Simulation summary

Tc2W2Pb3O13 (#1)
functional: r2SCAN+U
magnetic moment: 0.00 μB per formula unit

CaSr23Ba8O32 (#123)
functional: PBE0
magnetic moment: 0.00 μB per formula unit

DyHBr2 (#194)
functional: LDA+U
remark: another spin order may be lower
total magnetic moment: 4.99 μB per formula unit

PdPtCoFe (#47)
functional: LDA
remark: another spin order may be lower
net moment: 5.48 μB/formula unit